Simulation summary

As3PTe6 in Pm was studied in HSE06+D3(BJ), where its theoretical electronic band gap equals 0.18 eV.
A lithium atom occupying a magnesium lattice site in MgB2C2 in Cmce (8f (0, 0.22, 0.49)) was studied in DD-RSH-CAM, where its acceptor ionization energy (0/-) equals 0.06 eV and its E_CBM - E(0/-) equals 1.92 eV.
Within r2SCAN+rVV10 with HSE06 band edges, Zr on Y's site in BaYCuTe2Se in Cmcm (remark: further charges may be stable) is found to have a ZPL (h⁺ capture at q = 0) of 0.97 eV, a reorganisation energy λ for hole capture by a centre of charge 0 of 0.16 eV, a PL peak position for radiative hole capture by the 0 charge state of 0.81 eV and a photoluminescence linewidth at 300 K for recombination of a valence-band hole with the defect in charge state 0 of 0.21 eV.
Holes in BaInGeF in P4/nmm was studied in HSE06 + SOC, where its thermoelectric power at 900 K and a carrier density of 1e+18 cm⁻³ equals 14 μV K⁻¹, its thermoelectric power at 900 K and a carrier density of 1e+19 cm⁻³ equals 14 μV K⁻¹ and its thermoelectric power at 900 K and a carrier density of 1e+21 cm⁻³ equals 29 μV K⁻¹.
NdOF in Pnma (300 K) was studied in r²SCAN, where its 50% quantile of the κL-weighted phonon frequency distribution equals 65 cm^-1 and its 90% quantile of the κL-weighted phonon frequency distribution equals 270 cm^-1.
Co4PtAl5 in P4/mmm was studied in PBEsol, where its heat of formation equals -0.68 eV per atom.
A 2D form of Zr2TiPdTe8 was studied in OFR2, where its electron affinity equals 4.68 eV.
Within r²SCAN, VCuZn in I4mm is found to have a CIE 1976 lightness of 78, an a* of -2, a b* value of 0.00 and a CIELAB chroma C* of 2.